Simulation summary

La-Y compound La$_{2}$Y (Pnma, orthorhombic) by r²SCAN => cohesive energy of the solid 3.98 eV atom⁻¹, theoretical density 5.47 g cm⁻³
Y$_{3}$CP (Cmcm, orthorhombic) by r²SCAN => cohesive energy of the solid 5.62 eV atom⁻¹, theoretical density 4.87 g cm⁻³
K2BaNpSe4 (P2/m) by r2SCAN+rVV10 => cohesive energy of the solid 4.25 eV atom⁻¹, theoretical density 4.92 g cm⁻³, heat of formation with spin-orbit effects included -1.784 eV atom⁻¹
Ba$_{8}$PN$_{2}$ (C2/m, monoclinic) by r2SCAN+rVV10 => cohesive energy of the solid 3.38 eV atom⁻¹, theoretical density 3.35 g cm⁻³
K2NaMnH6 (Fm-3m) by r²SCAN => cohesive energy of the solid 2.23 eV atom⁻¹
Li3Ce2YSe6 (C2/m) by r²SCAN => cohesive energy of the solid 4.60 eV atom⁻¹, theoretical density 4.83 g cm⁻³
Co2IrGa (F-43m) by r²SCAN => cohesive energy of the solid 5.00 eV atom⁻¹, theoretical density 12.56 g cm⁻³, heat of formation with spin-orbit effects included -0.143 eV atom⁻¹